Calculated properties

When Gd4GaSbS9 (space group Aea2) is calculated with r²SCAN, the cell volume (120 atoms) is 2705 Å³. We ran r2SCAN+U+rVV10 on TlNi2GeO3(AsO4) (space group R-3) and found that its volume of the conventional unit cell (hexagonal axes) is 923.8 Å³ and its number of formula units Z is 6. We ran MS2 on Sc2AlGa (space group Fm-3m) and found that its volume of the conventional unit cell is 301.5 Å³, its number of formula units Z is 4 and its volume per atom is 18.85 Å³. We ran r2SCAN+rVV10 on Zr4P3Te2 (space group R-3m) and found that its unit cell volume (hexagonal axes) is 600.2 Å³, its number of atoms in the cell is 27 and its volume per atom is 22.23 Å³.